First-principles data

formula; space group; theory; result
Ga₄HgAs₄S; R3m; HSE06; "volume of the unit cell (hexagonal axes, Z = 3) 703.2 Å³; volume per atom 23.44 Å³"
Mn₂BaSb₂; Fmmm; PBEsol; "volume of the unit cell (Z = 4) 501.4 Å³; volume per atom 25.07 Å³"
TiNi4Zn2Ge; P4/mmm; HSE06; "volume of the unit cell 97.32 Å³; number of atoms in the cell 8"
Ca2AlTaO6; Fm-3m; r2SCAN; volume of the unit cell (40 atoms) 451.0 Å³
Ga2Te3; Fd-3; r2SCAN+rVV10; "volume of the unit cell 8326 Å³; number of atoms in the cell 240; volume per atom 34.69 Å³"
Li7Cu; Cmmm; LDA; "volume of the unit cell 258.5 Å³; number of formula units Z 2"
MgYCu4; F-43m; HSE06; volume of the unit cell (24 atoms) 380.7 Å³
Cu₅LuS₄; P2/m; HSE06; "volume of the unit cell (Z = 1) 169.6 Å³; volume per atom 16.96 Å³"
Sc2ZnAl3; R-3m; r2SCAN; "volume of the unit cell (hexagonal axes) 316.4 Å³; number of formula units Z 3"
In₅N₃As₂; I-4m2; SCAN; "volume of the unit cell 399.1 Å³; number of formula units Z 2"
Rb3UNp2Se6; C2/m; r2SCAN+rVV10; "volume of the unit cell 768.0 Å³; number of formula units Z 2; volume per atom 32.00 Å³"
AuLiAt₂; P3m1; r2SCAN; "volume of the unit cell 146.8 Å³; number of atoms in the cell 4; volume per atom 36.70 Å³"